Calculated properties

formula  symmetry  theory  plasma energy in r2SCAN, with any correction for spin-orbit coupling [eV]
cubic MgHf$_3$N$_4$  Pm$\bar{3}$m  the bands' velocities (r²SCAN, with PBEsol's spin-orbit correction)  6.68